crystal, symmetry, functional, remark, result
hexagonal CuLaNi4, No. 187, GGA-PBEsol, -, unit cell volume (6 atoms) 83.45 Å³; volume per atom 13.91 Å³
monoclinic GaTe, -, SCAN, -, unit cell volume 757.0 Å³; number of formula units Z 12
cubic ordered Al0.5Ga0.5Co, No. 225, HSE, -, unit cell volume (16 atoms) 180.0 Å³; volume per atom 11.25 Å³
orthorhombic GeSr2, No. 62, GGA-PBEsol, -, unit cell volume 391.2 Å³; number of formula units Z 4
M'-LuTaO4, P2/c, GGA-PBEsol, -, unit cell volume 141.6 Å³; number of formula units Z 2; volume per atom 11.80 Å³
AuAg5, P4/mmm, mBEEF, -, unit cell volume (Z = 1) 104.0 Å³; volume per atom 17.33 Å³
orthorhombic Li12O11SSc4, No. 38, PET-OMat-S (machine-learned potential), -, unit cell volume (56 atoms) 677.0 Å³; volume per atom 12.09 Å³
orthorhombic BiO4V, No. 65, MACE-MPA-0 (machine-learned potential), doubtful: it relaxed to a cell whose proportions differ from the given one's by over 8%, unit cell volume (Z = 2) 154.9 Å³; volume per atom 12.91 Å³